| Formula | Symmetry | Method | Hole Fröhlich coupling constant | Fröhlich α for electrons |
|---|---|---|---|---|
| double perovskite Sr2ScSbO6 | P2_1/c, #14 | DFT-r2SCAN | 5.2 | 2.4 |
| half-Heusler ScNiSb | F-43m, #216 | DFT-r2SCAN | 0.17 | 0.25 |